Calculated properties

| compound | space group | method | result |
|---|---|---|---|
| TiAg | P4/mmm | GGA-PBEsol | unit cell volume (Z = 1) 32.54 Å³; volume per atom 16.27 Å³ |
| rhombohedral La2Mg15Al2 | R-3m | r²SCAN | unit cell volume (hexagonal axes) 1357 Å³; number of formula units Z 3 |
| K2SCl4Br2 | I4/m | SevenNet-l3i5 (machine-learned potential) | unit cell volume (18 atoms) 531.7 Å³ |
| wittichenite BiCu3S3 | - | GGA-PBE | unit cell volume 553.8 Å³; number of atoms in the cell 28; volume per atom 19.78 Å³ |
| monoclinic Cu2ZnGeS3Te | Cm | SevenNet-l3i5+D3(BJ) (machine-learned potential) | unit cell volume (Z = 2) 321.6 Å³ |
| orthorhombic SnHfSi2O8 | Cmmm | r²SCAN | unit cell volume (24 atoms) 240.0 Å³ |
| Hf2CdN | P63/mmc | r²SCAN | unit cell volume 134.2 Å³; number of atoms in the cell 8 |
| monoclinic Pd3AuPb2Bi2 | Cm | r²SCAN | unit cell volume (16 atoms) 350.2 Å³; volume per atom 21.89 Å³ |
| InAl3PSb3 | R3m | CAM-B3LYP+SOC | unit cell volume (hexagonal axes) 674.0 Å³; number of atoms in the cell 24; volume per atom 28.08 Å³ |
| monoclinic Cd5HgS3TeSe2 | Cm | r²SCAN | unit cell volume 677.4 Å³; number of atoms in the cell 24; volume per atom 28.23 Å³ |
| orthorhombic ScCoGe | Pnma | r²SCAN | unit cell volume (12 atoms) 184.8 Å³ |
| orthorhombic WRuIr2 | Cmcm | PET-MAD-S 1.6 (machine-learned potential) | unit cell volume 229.0 Å³; number of formula units Z 4 |